First-principles data

| formula | space group | functional | result |
|---|---|---|---|
| Cu2Pt | Immm | PBE | conventional cell volume 80.04 Å³; number of formula units Z 2 |
| ZnHf5 | P4/mmm | r2SCAN | unit cell volume (6 atoms) 126.5 Å³; volume per atom 21.09 Å³ |
| Ga2Mn2Sc2C | C2/m | MACE-MPA-0 (machine-learned potential) | cell volume (Z = 2) 205.9 Å³ |
| AlMnF5 | Immm | CHGNet 0.3.0 (machine-learned potential) | unit-cell volume 178.3 Å³; number of atoms in the cell 14; volume per atom 12.74 Å³ |
| Pu3SrRb4O12 | Im-3m | r2SCAN | unit cell volume 655.6 Å³; number of atoms in the cell 40 |
| AuAgPdCr | Pmmm | PBEsol | volume of the unit cell (4 atoms) 62.29 Å³; volume per atom 15.57 Å³ |
| V2BiCuO7 | C2 | PET-OMAD-S (machine-learned potential) | cell volume (22 atoms) 292.5 Å³ |
| CoTa3HfZr | I4/mmm | PBEsol | conventional cell volume 419.0 Å³; number of atoms in the cell 24 |
| NiSi | P63/mmc | PBEsol | unit cell volume (4 atoms) 59.82 Å³ |
| double perovskite TaYSr2O6 | - | r2SCAN | unit cell volume (20 atoms) 281.8 Å³; volume per atom 14.09 Å³ |
| Nb2La3N6 | I4/mmm | r2SCAN | cell volume 334.8 Å³; number of formula units Z 2 |
| In4NAs3 | R3m | GFN1-xTB (tight binding) | unit-cell volume (hexagonal axes, Z = 3) 591.5 Å³; volume per atom 24.65 Å³ |